First-principles data

compound, method, work of adhesion to Ag(001) by r2SCAN+rVV10 [J/m²]
α-YSF, r2SCAN+rVV10, 0.77